DFT results

indium gallium aluminum oxide (In2GaAlO6) [Cm, No. 8], +1% biaxial strain in the (010) plane, other dimensions held by r2SCAN meta-GGA → mean distance to the nearest neighbour 1.922 Å, shortest distance from O to its first shell of neighbours 1.786 Å, longest distance from O to its first shell of neighbours 2.189 Å
ordered GaAs0.4Sb0.6 [I-4m2, No. 119] by GAM → volume 28.8 Å³/atom
intermetallic SrPd3Sn [Imma, No. 74] by r2SCAN meta-GGA → resistivity times mean free path along worst axis 22.5 ×10⁻¹⁶ Ω m²
Zr2La2O5S2 [I4/mmm, No. 139], at 600 K by r2SCAN meta-GGA → median speed (heat carriers along the best direction) 2.5 km/s, median lifetime (heat carriers along the best direction) 6.2 ps